{"formula": "Sc2Te3", "sg": "Immm, #71", "case": "at 600 K", "xc": "r2SCAN+rVV10", "median group velocity of heat-carrying phonons along the direction of lowest thermal conductivity [km s⁻¹]": 1.5, "median heat-carrier lifetime in the least thermally conductive direction [ps]": 18}
{"formula": "AgIrF5", "sg": "C2/c", "case": "at 300 K", "xc": "DFT (r2SCAN)", "median group velocity of heat-carrying phonons along the direction of lowest thermal conductivity [km s⁻¹]": 1.0, "median heat-carrier lifetime in the least thermally conductive direction [ps]": 7.0}